{"compound": "lanthanum beryllium silicide (LaBeSi)", "space_group": "P-6m2, hexagonal", "method": "DFT-r2SCAN", "volume of the conventional unit cell (Z = 1) [Å³]": 61.20, "volume per atom [Å³]": 20.40}
{"compound": "Ta-Mn-Ir-Ni compound TaMnIrNi", "space_group": "Pmmm, orthorhombic", "method": "DFT-r2SCAN", "remark": "doubtful", "conventional cell volume (Z = 1) [Å³]": 54.95, "volume per atom [Å³]": 13.74}